With PBEsol+DMFT, we obtain for AuNb (No. 11) a Sommerfeld coefficient γ of 4.914 mJ/(mol K²). With PBEsol+DMFT, we obtain for Ti$_{3}$ZrN$_{4}$ (No. 47) a Sommerfeld coefficient γ of 8.600 mJ/(mol K²). With PBEsol+DMFT at 600 K with a fixed double counting, we obtain for GaVTi$_{2}$ (No. 123) a DMFT magnetic-ion character of the band-edge states (lesser of the two edge values, 0 if there is no gap or a broad band defines it) of 0.00 % and an electronic heat capacity coefficient by DMFT of 38.4 mJ/(mol K²). Calculations on PdZr$_{3}$Hf$_{3}$Sb$_{2}$ (No. 189) with PBEsol+DMFT yield a Sommerfeld coefficient γ of 13.671 mJ/(mol K²). Calculations on HfPu$_{2}$Na$_{3}$Se$_{6}$ (No. 12) with r2SCAN+rVV10 yield an energy above the convex hull of 13 meV/atom, a cohesive energy E$_{c}$ of 4.47 eV/atom, a density of states at the Fermi energy of 0.52 per eV per atom, an unenhanced Sommerfeld coefficient γ of 14.9 mJ/(mol K²), a crystal density of 6.68 g/cm³ and a spin-orbit-corrected formation energy per atom of -1.640 eV/atom. Calculations on Zn$_{4}$AgTi (No. 123) with r2SCAN yield an energy above the convex hull of 47 meV/atom, a cohesive energy E$_{c}$ of 2.36 eV/atom, a density of states at the Fermi energy of 0.28 per eV per atom, an unenhanced Sommerfeld coefficient γ of 3.90 mJ/(mol K²) and a crystal density of 7.73 g/cm³. With PBEsol+DMFT, we obtain for the (110) Al$_{4}$Ni surface (No. 139) (d$_{slab}$ = 3.9 Å) a Sommerfeld coefficient γ of 7.455 mJ/(mol K²). With r2SCAN, we obtain for SbBO$_{4}$ (No. 141) a phonon entropy at 50 K of 1.8 J/(mol K), a phonon entropy at 100 K of 11.4 J/(mol K), a phonon entropy at 200 K of 40.8 J/(mol K), a phonon entropy at 298 K of 71.4 J/(mol K), a phonon entropy at 600 K of 149.4 J/(mol K) and a phonon entropy at 1000 K of 218.4 J/(mol K). Calculations on TaHfSi$_{2}$As$_{2}$ (No. 99) with r2SCAN yield an energy above the convex hull of 6 meV/atom, a cohesive energy E$_{c}$ of 5.55 eV/atom, a density of states at the Fermi energy of 0.23 per eV per atom, an unenhanced Sommerfeld coefficient γ of 3.30 mJ/(mol K²), a crystal density of 9.30 g/cm³ and a spin-orbit-corrected formation energy per atom of -0.650 eV/atom. Calculations on Al$_{3}$Y$_{2}$Si$_{2}$ (No. 12) with r2SCAN yield a phonon entropy at 50 K of 8.4 J/(mol K), a phonon entropy at 100 K of 44.8 J/(mol K), a phonon entropy at 200 K of 123.2 J/(mol K), a phonon entropy at 298 K of 183.4 J/(mol K), a phonon entropy at 600 K of 298.2 J/(mol K) and a phonon entropy at 1000 K of 386.4 J/(mol K). Calculations on GaPt$_{14}$Mn (No. 38) with r2SCAN yield an energy above the convex hull of 61 meV/atom, a cohesive energy E$_{c}$ of 5.54 eV/atom, a density of states at the Fermi energy of 0.93 per eV per atom, an unenhanced Sommerfeld coefficient γ of 34.9 mJ/(mol K²), a crystal density of 19.42 g/cm³ and a spin-orbit-corrected formation energy per atom of -0.178 eV/atom. Calculations on RhRu$_{2}$YB$_{2}$ (No. 65) with r2SCAN yield an energy above the convex hull of 4 meV/atom, a cohesive energy E$_{c}$ of 6.37 eV/atom, a density of states at the Fermi energy of 0.52 per eV per atom, an unenhanced Sommerfeld coefficient γ of 7.32 mJ/(mol K²) and a crystal density of 8.81 g/cm³.